{"formula": "Fr2LiLaI6", "sg": "Fm-3m", "xc": "r²SCAN+rVV10", "energy above hull [meV/atom]": 3, "density [g/cm³]": 5.05, "formation energy with spin-orbit coupling [eV/atom]": -1.674}